{"formula": "CsSc₂Br₆", "sg": "C2/m, no. 12", "xc": "r2SCAN+rVV10", "net magnetic moment μ [μ_B/atom]": 0.0}
{"formula": "CuAuTe₂Se₂", "sg": "P2/c, no. 13", "xc": "r²SCAN", "Cu–Se nearest-neighbor distance [Å]": 2.45, "Au–Se nearest-neighbor distance [Å]": 2.55, "Te–Se nearest-neighbor distance [Å]": 2.62}
{"formula": "ScMgPdGa", "sg": "F4̄3m, no. 216", "xc": "r²SCAN", "optical absorption per unit volume of a small spherical particle in water between 400 and 700 nm [μm²/μm³]": 24, "optical absorption per unit volume of a small spherical particle in water between 700 and 1350 nm [μm²/μm³]": 5.2}
{"formula": "NaF (001) covered by Ni (111)", "xc": "r2SCAN+rVV10 with HSE06 band edges", "n-type SBH [eV]": 4.02}
{"formula": "InGa3As4", "sg": "P-43m", "case": "C on As's site, in the growth that favours it most", "xc": "r2SCAN+rVV10 with HSE06 band edges", "energy of formation for net charge 0 with the electron chemical potential at the VBM [eV]": 2.32, "energy of formation for net charge -1 with the electron chemical potential at the VBM [eV]": 2.35}
{"formula": "Ba4AgI5", "sg": "Immm", "xc": "r2SCAN+rVV10", "Ag 4d electron count per atom (filled states)": 9.9, "Ag 4d-band center vs. EF (occupied states) [eV]": -5.06, "Ba 5p electron count per atom (filled states)": 6.0, "Ba 5p-band center vs. EF (occupied states) [eV]": -15.17, "I 5p electron count per atom (filled states)": 5.7, "I 5p-band center vs. EF (occupied states) [eV]": -4.65}
{"formula": "corundum (Al₂O₃)", "case": "Ge substituting for Al adjacent to an interstitial H atom (Ge(Al)–Hᵢ)", "xc": "HSE06", "metastable E(2+/1+) - E_VBM [eV]": 5.14, "metastable E_CBM - E(2+/1+) [eV]": 2.96, "metastable E(1+/0) - E_VBM [eV]": 4.00, "metastable donor ionization energy (1+/0) [eV]": 4.10}
{"formula": "VFe₂Pt", "sg": "P4/mmm, no. 123", "xc": "r²SCAN", "net magnetic moment μ [μ_B/atom]": 0.7}
{"formula": "Be₂AsN₃", "sg": "Imm2, no. 44", "xc": "r²SCAN", "net magnetic moment μ [μ_B/atom]": 0.0}
{"formula": "YSc2S", "sg": "R3m", "xc": "r²SCAN", "magnetization [T]": 0.13, "spin polarization at the Fermi level [%]": 45}
{"formula": "In₂S₃", "sg": "I4₁/amd, no. 141", "case": "Fe substituting for In (Fe(In)), Wyckoff site 16h, x = 0, y = 0.02, z = 0.67", "xc": "r2SCAN with HSE06 band edges", "zero-phonon transition energy for electron capture by the q = +1 defect [eV]": 1.37, "E_rel (e⁻ capture at q = +1) [eV]": 0.50, "average vibrational quantum for electron capture by a centre of charge +1 [meV]": 30, "lower bound on the Huang–Rhys factor S for electron capture in charge state +1": 16.8, "classical barrier for nonradiative electron capture in the +1 charge state [eV]": 0.38, "PL band maximum ħω_max for radiative capture of a CBM electron in charge state +1 [eV]": 0.87}
{"formula": "Ta₂MnPt₉", "sg": "P4/mmm, no. 123", "xc": "PBEsol+DMFT", "largest paramagnetic-state d-shell local moment at long times [μB]": 4.134, "highest instantaneous on-site magnetic moment of the d electrons [μB]": 4.207}
{"formula": "HfNbW2C4", "sg": "Cmmm", "xc": "r2SCAN+SOC", "V/N [A^3/atom]": 11}
{"formula": "SnGeSi₄", "sg": "I4̄m2, no. 119", "case": "ε_biax = -2.25% in the (001) plane", "xc": "r²SCAN", "computed bandgap energy [eV]": 0.3}
{"formula": "YScRhIr", "sg": "F-43m", "xc": "r²SCAN", "Fermi-level DOS including spin-orbit effects [per eV per atom]": 0.29, "cohesive energy including spin-orbit coupling [eV per atom]": 5.87}
{"formula": "PtTeSe/MoₓW₁₋ₓTe₂ (x = 0.75) vdW heterojunction", "xc": "r2SCAN+rVV10 with HSE06 band edges", "remark": "this method failed a lab check: barrier for holes", "valence-band edge of Mo₀.₇₅W₀.₂₅Te₂ above that of PtTeSe [eV]": 0.397}